Computed values

compound & space group & system & method & remark & result & measured \\
\hline
Ag$_3$Br$_7$Hf & Cm & - & DFT (LDA) & doubtful: it includes the strain energy of another functional's geometry & E$_{form}$ -0.97 eV atom⁻¹ & - \\
orthorhombic GdPtGe$_2$ & Immm & - & DFT-r2SCAN & - & density of states at the Fermi level 0.27 per eV per atom & - \\
AgAu$_2$CuNi$_4$Pb$_8$ & C2/m & - & MACE-MPA-0 (machine-learned potential) & - & cell volume per atom 22.2 Å3/atom & - \\
indium antimony telluride & Immm & - & r2SCAN+rVV10 & - & plasma frequency along the a axis 5.69 eV; ω$_p$,b 6.29 eV; ω$_p$,c 5.45 eV; maximum plasma frequency over all directions 6.29 eV & - \\
GeSc$_2$Se & P6$_3$/mmc & (20$\bar{2}$1) face & DFT-r2SCAN & - & surface energy γ 1.07 J m⁻² & - \\
GeLuRbS$_3$ & P2$_1$/m & - & r2SCAN+rVV10 & - & E_above_hull 24 meV atom⁻¹; E$_{coh}$ per atom 4.64 eV atom⁻¹; D$_{calc}$ 4.46 g/cc & - \\
CaZnMn(AsO$_4$)$_2$(OH)·H$_2$O & P1 & - & r2SCAN+U & - & electron effective mass m$_n$* (density of states) 14 m_e; effective DOS N$_c$ (T = 300 K) 1.3e+21 per cm³; energy difference from the first conduction band to the next with the same spin 1.60 eV; effective mass (holes) 26 m_e; m$_h$* (DOS) 14 m_e; effective density of states in the valence band at 300 K 1.3e+21 per cm³ & - \\
Mg$_6$O$_8$Ti & Fm$\bar{3}$m & - & DFT-r2SCAN & - & shear modulus G 109 GPa; elastic modulus (E) 263 GPa & - \\
ordered Mg$_{0.75}$Zn$_{0.25}$O & R$\bar{3}$m & - & HSE06+BSE & - & binding energy of the lowest Q = 0 exciton 0.577 eV; refractive index n at 589 nm with electron-hole interaction 1.899 & - \\
SnTeO4 & Pnc2 & - & DFT-r2SCAN & - & electron m* (∥ b) 0.33 m_e; m$_e$* along c 0.37 m_e; electron mass parallel to the a-axis 0.63 m_e & - \\
H$_6$IrPbTl & P3m1 & - & r2SCAN shifted to the HSE06 gap + SOC & - & calculated excess of the optical onset over the energy gap 0.06 eV; lowest photon energy with direct absorption coefficient α$_{dir}$ ≥ 10 μm⁻¹ 2.73 eV; coefficient of direct absorption for 589 nm light 0.00 per μm; ideal PCE at 0.5 μm absorber thickness (direct transitions only) 9.6 % & - \\
R-3m GaGeTe(0001) on F-43m GaAs(111)A, fit 2 & - & - & r2SCAN+rVV10 & - & work of separation 0.366 J m⁻²; shortest interatomic distance across the interface 3.14 angstrom; interfacial dipole -0.531 eV & - \\
B$_3$BeCaRe$_4$ & P2 & - & DFT-r2SCAN & - & E$_{form}$ -0.25 eV atom⁻¹ & - \\
Ba2Y(CO3)2F3 & Pbcn & K on Ba's site & r2SCAN with HSE06 band edges & further charges may be stable & transition level ε(0/−) measured from the VBM 1.62 eV; transition level ε(0/−) measured down from the CBM 5.75 eV & - \\
zinc-blende AlP & F-43m & - & TASK & - & calculated energy difference ΔE$_g$ between the smallest direct and fundamental band gaps in TASK 2.30 eV & - \\
Ag2Ga2Te3Se & C2 & - & HSE06 + SOC & - & S$_{undoped}$(600 K) with DOS scattering -928 uV/K; S$_{undoped}$(900 K) with DOS scattering -628 uV/K & - \\
Al$_2$Cu$_4$MnSc & P4/mmm & - & DFT-r2SCAN & - & unscreened Drude plasma frequency ħω_p 4.83 eV; minimum unscreened ħω_p over polarizations 4.39 eV; ħω of the lowest plasmon 14.73 eV; Q$_{LSP}$ (−ε′/ε″) at 633 nm 0.51; solar absorptance α$_s$ (opaque) 42 %; daylight transmittance of a 10 nm film 37 % & - \\
CuEuO$_7$P$_2$ & P$\bar{1}$ & - & DFT-r2SCAN & - & magnetic moment 0.55 μ_B/atom & - \\
NbTi$_6$Zn & P4/mmm & - & DFT-r2SCAN & - & saturation magnetic polarisation J$_s$ 0.31 T; spin polarization at E$_F$ 15 % & - \\
CaAg2Zn3 & P6/mmm & - & DFT-r2SCAN & - & D$_{calc}$ 6.79 g/cc; formation energy with respect to competing phases -1 meV atom⁻¹; E$_{coh}$ per atom 2.28 eV atom⁻¹; total DOS at the Fermi energy 0.39 per eV per atom & - \\
triiron silicide & Fm$\bar{3}$m & - & RPBE & - & elastic constant C$_{33}$ 255 GPa; elastic constant C$_{44}$ 137 GPa; elastic constant C$_{66}$ 137 GPa & C44 = 135 GPa (single crystal, 293 K, ultrasonic) \\
barite-type barium chromate(VI) & - & (210) face, top layer O, then O and BaCrO$_2$ & DFT-r2SCAN & - & out-of-plane displacement of outer oxygen atoms (positive away from the slab centre) 0.14 angstrom & - \\
ordered In$_{0.625}$Al$_{0.375}$As$_{0.5}$Sb$_{0.5}$ & R3m & - & PET-OMAD-S (machine-learned potential) & - & E$_{form}$ -0.15 eV atom⁻¹ & - \\
tetragonal Sr$_2$CuO$_2$(CO$_3$) & I$\bar{4}$2m & - & r2SCAN+U & - & number of 3d electrons per copper atom in filled states 9.2; Cu 3d-band center vs. VBM (occupied states) -3.82 eV; number of 2p electrons per carbon atom in filled states 1.4; C 2p-band center vs. VBM (occupied states) -7.37 eV; number of 2p electrons per oxygen atom in filled states 5.0; O 2p-band center vs. VBM (occupied states) -3.58 eV & - \\